Simulation summary

- tetragonal AlMg₅Ag₄ (P4/mmm): SCAN+rVV10 (remark: doubtful: it relaxed to a cell whose proportions differ from the given one's by over 8%) unit-cell volume (Z = 1) 178.1 Å³
- rhombohedral AgSeCN (R3m): HSE06 unit-cell volume (hexagonal axes, 12 atoms) 316.6 Å³
- Au2HfO5 (P1): r2SCAN unit-cell volume (80 atoms) 1088 Å³
- irarsite (IrAsS) (P213): PBEsol unit-cell volume 192.7 Å³, number of formula units Z 4
- rhombohedral TiZnY₂O₆ (R3̄): HSE06 unit-cell volume (hexagonal axes, 30 atoms) 349.3 Å³
- trigonal SnSi₂ (P3m1): GFN1-xTB (tight binding) unit-cell volume 304.4 Å³, number of atoms in the cell 12, volume per atom 25.37 Å³
- hexagonal TiS₂ (P6₃mc): rev-vdW-DF2 unit-cell volume 115.9 Å³, number of atoms in the cell 6
- monoclinic ZrLu₃N₄ (C2/m): r2SCAN unit-cell volume (Z = 6) 616.8 Å³, volume per atom 12.85 Å³
- rhombohedral Mn₄STe₃ (R3m): PET-OMat-S (machine-learned potential) (remark: not the ground state) unit-cell volume (hexagonal axes) 703.2 Å³, number of formula units Z 3
- hexagonal V₂Sc₃Si₃ (P6₃/mcm): r2SCAN unit-cell volume (Z = 2) 266.2 Å³, volume per atom 16.64 Å³
- tetragonal Pt₁₆La₅Gd₂ (I4̄2m): PBE+U unit-cell volume 950.8 Å³, number of formula units Z 2
- LiAgGa2S4 (I-4): PBEsol unit-cell volume 325.2 Å³, number of formula units Z 2, volume per atom 20.33 Å³